Calculated properties

* PbSbF₇ (space group P1̄): r2SCAN+rVV10 mh* (24° from a*) 3.3 m₀, hole effective mass at 3° from [11̄1̄] 4.2 m₀, hole effective mass at 2° from [011̄] 22 m₀